{"compound": "Ag₂CuAsS₄", "space_group": "I4̄, #82", "system": "(110) face", "method": "r2SCAN", "specific surface energy [J/m2]": 0.41}
{"compound": "LaPd4Sn12", "space_group": "Im-3", "method": "r2SCAN", "first-neighbor distance r(Pd–Sn) [Å]": 2.67, "first-neighbor distance r(La–Sn) [Å]": 3.60}